Calculated properties

Task: estimate the r²SCAN+rVV10 result for Rb2Cu2ZrSe4 (space group C2/m).
Answer: plasma frequency 0.43 eV, rms Fermi velocity 1.76 ×10⁵ m/s, resistivity times mean free path 514 ×10⁻¹⁶ Ω m², lowest plasma frequency 0.25 eV, highest plasma frequency 0.64 eV and resistivity times mean free path along best axis 257 ×10⁻¹⁶ Ω m²

Q: What does r²SCAN give for Ti6C3ON2 (space group C2/m)?
A: The plasma frequency is 4.61 eV, the rms Fermi velocity is 5.01 ×10⁵ m/s, the resistivity times mean free path is 12.4 ×10⁻¹⁶ Ω m², the lowest plasma frequency is 4.01 eV, the highest plasma frequency is 5.37 eV and the resistivity times mean free path along best axis is 9.60 ×10⁻¹⁶ Ω m².

Task: estimate the r²SCAN result for InPd₆Y₁₂ (space group Im3̄).
Answer: plasma frequency 1.32 eV, rms Fermi velocity 1.46 ×10⁵ m/s and resistivity times mean free path 43.1 ×10⁻¹⁶ Ω m²

Q: What does r²SCAN give for WTi₃B₄ (space group Pm)?
A: The plasma frequency is 3.78 eV, the rms Fermi velocity is 3.80 ×10⁵ m/s, the resistivity times mean free path is 14.2 ×10⁻¹⁶ Ω m², the lowest plasma frequency is 2.79 eV, the highest plasma frequency is 5.03 eV and the resistivity times mean free path along best axis is 8.34 ×10⁻¹⁶ Ω m².

Task: estimate the r²SCAN result for W₂YLaC₃ (space group Cm).
Answer: plasma frequency 2.89 eV, rms Fermi velocity 4.55 ×10⁵ m/s, resistivity times mean free path 28.1 ×10⁻¹⁶ Ω m², lowest plasma frequency 2.22 eV, highest plasma frequency 3.29 eV and resistivity times mean free path along best axis 23.0 ×10⁻¹⁶ Ω m²

Q: What does r²SCAN give for GaZn₂Rh₄Ge (space group P4/mmm)?
A: The plasma frequency is 4.79 eV, the rms Fermi velocity is 8.23 ×10⁵ m/s, the resistivity times mean free path is 21.2 ×10⁻¹⁶ Ω m², the lowest plasma frequency is 4.71 eV, the highest plasma frequency is 4.83 eV and the resistivity times mean free path along best axis is 21.0 ×10⁻¹⁶ Ω m².

Task: estimate the r²SCAN result for ditantalum nitride (space group P3̄1m).
Answer: plasma frequency 4.00 eV, rms Fermi velocity 5.28 ×10⁵ m/s, resistivity times mean free path 16.7 ×10⁻¹⁶ Ω m², lowest plasma frequency 3.25 eV, highest plasma frequency 5.17 eV and resistivity times mean free path along best axis 10.3 ×10⁻¹⁶ Ω m²

Q: What does r²SCAN give for AlNb₂Sb₃ (space group P4̄m2)?
A: The plasma frequency is 1.78 eV, the rms Fermi velocity is 3.66 ×10⁵ m/s, the resistivity times mean free path is 60.1 ×10⁻¹⁶ Ω m², the lowest plasma frequency is 1.58 eV, the highest plasma frequency is 1.88 eV and the resistivity times mean free path along best axis is 53.4 ×10⁻¹⁶ Ω m².

Q: What does r²SCAN give for TiZnAl2 (space group P4/mmm)?
A: The plasma frequency is 5.14 eV, the rms Fermi velocity is 7.17 ×10⁵ m/s, the resistivity times mean free path is 14.3 ×10⁻¹⁶ Ω m², the lowest plasma frequency is 5.01 eV, the highest plasma frequency is 5.39 eV and the resistivity times mean free path along best axis is 13.1 ×10⁻¹⁶ Ω m².

Q: What does r²SCAN give for Au2NiAl (space group P4mm)?
A: The plasma frequency is 6.53 eV, the rms Fermi velocity is 8.40 ×10⁵ m/s, the resistivity times mean free path is 9.88 ×10⁻¹⁶ Ω m², the lowest plasma frequency is 6.47 eV, the highest plasma frequency is 6.56 eV and the resistivity times mean free path along best axis is 9.56 ×10⁻¹⁶ Ω m².

Task: estimate the r²SCAN result for Ir₅Rh₆Ni (space group Cmmm).
Answer: plasma frequency 5.83 eV, rms Fermi velocity 4.19 ×10⁵ m/s, resistivity times mean free path 6.73 ×10⁻¹⁶ Ω m², lowest plasma frequency 5.77 eV, highest plasma frequency 5.89 eV and resistivity times mean free path along best axis 6.70 ×10⁻¹⁶ Ω m²

Q: What does r²SCAN give for Nd3Pd6Sb5 (space group Pmmn)?
A: The plasma frequency is 3.02 eV, the rms Fermi velocity is 4.29 ×10⁵ m/s, the resistivity times mean free path is 25.3 ×10⁻¹⁶ Ω m², the lowest plasma frequency is 2.40 eV, the highest plasma frequency is 3.89 eV and the resistivity times mean free path along best axis is 16.2 ×10⁻¹⁶ Ω m².

Q: What does r²SCAN give for MoWB (space group Fmmm)?
A: The plasma frequency is 5.84 eV, the rms Fermi velocity is 5.18 ×10⁵ m/s, the resistivity times mean free path is 8.12 ×10⁻¹⁶ Ω m², the lowest plasma frequency is 5.50 eV, the highest plasma frequency is 6.32 eV and the resistivity times mean free path along best axis is 7.00 ×10⁻¹⁶ Ω m².

Task: estimate the r²SCAN result for Zn₃MgSr₂Ge₄ (space group P4̄m2).
Answer: plasma frequency 4.91 eV, rms Fermi velocity 9.58 ×10⁵ m/s, resistivity times mean free path 22.1 ×10⁻¹⁶ Ω m², lowest plasma frequency 1.42 eV, highest plasma frequency 5.92 eV and resistivity times mean free path along best axis 15.6 ×10⁻¹⁶ Ω m²

Q: What does r²SCAN give for Ag₃BaSi (space group P4/nmm)?
A: The plasma frequency is 4.10 eV, the rms Fermi velocity is 5.98 ×10⁵ m/s, the resistivity times mean free path is 19.2 ×10⁻¹⁶ Ω m², the lowest plasma frequency is 3.16 eV, the highest plasma frequency is 5.52 eV and the resistivity times mean free path along best axis is 11.4 ×10⁻¹⁶ Ω m².

Task: estimate the r²SCAN result for ZnCoGe (space group P4₂/mmc).
Answer: plasma frequency 5.61 eV, rms Fermi velocity 5.78 ×10⁵ m/s, resistivity times mean free path 9.76 ×10⁻¹⁶ Ω m², lowest plasma frequency 4.23 eV, highest plasma frequency 6.19 eV and resistivity times mean free path along best axis 7.96 ×10⁻¹⁶ Ω m²